rhombohedral Rb3Y3NpTe8 (space group R-3m, No. 166); r2SCAN+rVV10; valence-band hole effective mass within the ab plane 0.80 m_0; c-axis hole effective mass 3.1 m_0
Sc2(CN2)3 (space group R-3c); r2SCAN meta-GGA; valence-band hole effective mass within the ab plane 4.8 m_0; c-axis hole effective mass 1.3 m_0
monoclinic C7H13N3O5 (space group P21, No. 4); r2SCAN+rVV10; m* of holes at 12° from the normal to (001) 8.9 m_0; m*h,b 12 m_0; hole mass 12° off the a-axis 41 m_0
α-AgVO3 (space group C2/c); r2SCAN meta-GGA; hole effective mass along a direction 25° from [101] 1.2 m_0; hole effective mass along a direction 11° from [10−1] 3.7 m_0; m*h,b 4.4 m_0
monoclinic Rb3PaO4 (space group P2/c, No. 13); r2SCAN meta-GGA; hole effective mass along [101] 2.3 m_0; m*h,b 2.7 m_0; hole effective mass along a direction 6° from [10−1] 7.1 m_0
C4H9NO4S (space group Pc); r2SCAN+rVV10; hole mass 12° off the a-axis 1.5 m_0; m*h,b 2.9 m_0; m* of holes at 12° from the normal to (001) 5.0 m_0
monoclinic NaCuZn2Cl6 (space group C2/c, No. 15); r2SCAN+rVV10; m* of holes at 20° from the c-axis 13 m_0; hole effective mass along a direction 8° from [101] 35 m_0
monoclinic Ce2NpHfN6 (space group P21/c, No. 14); r2SCAN meta-GGA; m* of holes at 17° from the normal to (001) 45 m_0
tetragonal Mg2Cd3TeS4 (space group I-4m2, No. 119); r2SCAN+rVV10; valence-band hole effective mass within the ab plane 0.39 m_0
monoclinic Pb2PdBr6 (space group P21/c, No. 14); r2SCAN+rVV10; m* of holes at 7° from the normal to (001) 2.2 m_0; m*h,b 5.1 m_0; hole mass 7° off the a-axis 14 m_0
tetragonal Dy2Mo2O7 (space group I41/a, No. 88); r2SCAN+U; valence-band hole effective mass within the ab plane 1.5 m_0; c-axis hole effective mass 4.8 m_0
monoclinic C3H3CuN2 (space group P21/c, No. 14); r2SCAN+rVV10; m*h,b 1.9 m_0; m* of holes at 12° from the c-axis 7.4 m_0; mh* (12° from a*) 24 m_0
monoclinic K2SnF8 (space group C2/m, No. 12); r2SCAN meta-GGA; m*h,b 8.9 m_0; mh* (20° from a*) 9.0 m_0
orthorhombic AcSeCl (space group Pnma, No. 62); r2SCAN+rVV10; c-axis hole effective mass 0.51 m_0; m*h,b 1.6 m_0; mh* along a 3.1 m_0
trigonal Ca2Mg(CO3)3 (space group P31c, No. 159); r2SCAN meta-GGA; valence-band hole effective mass within the ab plane 4.9 m_0
KSn3Br7 (space group C2/m); r2SCAN+rVV10; m*h,b 0.61 m_0; hole effective mass along a direction 9° from [101] 0.80 m_0; hole effective mass along a direction 7° from [10−1] 3.8 m_0